Calculations on Si on the Mg site in wadsleyite (magnesium orthosilicate) (#74) (8g site at (0.25, 0.63, 0.25)) with r2SCAN with HSE06 band edges (remark: further charges may be stable) yield a zero phonon line (hole capture at charge 0) of 4.61 eV, a relaxation energy (hole capture at charge 0) of 1.67 eV, a mean phonon energy (hole capture at charge 0) of 74 meV, a lower bound on the Huang Rhys factor (hole capture at charge 0) of 22.6, a classical barrier to nonradiative capture (hole capture at charge 0) of 1.30 eV and an emission peak if radiative (hole capture at charge 0) of 2.95 eV.

With DFT-LDA, we obtain for GaAl2As3 (I-4m2) (at 3 GPa) a volume of 21.6 Å³/atom.

Calculations on Au(001) on SiO2(0001) (quartz structure) with r2SCAN+rVV10 (remark: this method failed a lab check: a work of adhesion's change between two substrates) yield a work of separation of 0.34 J/m², a work of adhesion (at most twice the metal's surface energy) of 0.34 J/m² and a contact angle of 139 degrees. In experiments on Au on SiO2, the work of adhesion is 0.246 J/m² (1373 K, liquid metal, in high vacuum, sessile drop).

With BEEF-vdW, we obtain for Ag3SbO4 (P-43n) (-2% uniaxial strain along [110]) a density of states within about 0.4 eV of the Fermi level of 0.411 states/eV per atom, an energy relative to the unstrained cell of 0.621 meV/atom and a uniaxial stress, positive in tension of -0.569 GPa.

Calculations on PdTe5 (P2/m) with r2SCAN+rVV10 yield an interband ε2 (3 eV) of 7.3 and an interband ε2 (5 eV) of 2.6.

Calculations on IrSbSc (#216) with r²SCAN yield a formation energy of -0.97 eV/atom.

Calculations on Tl2Mn2SbSe6 (C2/m) with r2SCAN+rVV10 yield a sizes of spin moments (with spin-orbit coupling, Mn) of 3.83 μB, a sizes of spin moments (with spin-orbit coupling, Se) of 0.14 μB and a net spin moment (with spin-orbit coupling) of 7.01 μB per formula unit.

With PET-OMAD-S (machine-learned potential), we obtain for AsGa2In3N4 (#160) (+2.25% strain along [0001], no Poisson relaxation) an energy relative to the unstrained cell of 5.318 meV/atom and a uniaxial stress, positive in tension of 4.651 GPa.

With HSE, we obtain for ordered Hg0.5Cd0.5S0.5Te0.5 (#160) (+2% (0001) biaxial strain, out-of-plane dimension fixed) a theoretical band gap of 0.00 eV.

With r2SCAN + spin-orbit coupling, we obtain for RhSnV (#216) a valence spin splitting of 130 meV and a conduction spin splitting of 0.00 meV.

Calculations on Bi4Ga7P2Sb (#160) with HSE (remark: doubtful) yield a theoretical smallest direct gap of 0.267 eV.

With r2SCAN+rVV10, we obtain for Ca2LaN (#129) an interband ε2 (0.5 eV) of 49, an interband ε2 (0.75 eV) of 22, an interband ε2 (1 eV) of 16, an interband ε2 (1.25 eV) of 13, an interband ε2 (1.5 eV) of 11 and an interband ε2 (2 eV) of 4.2.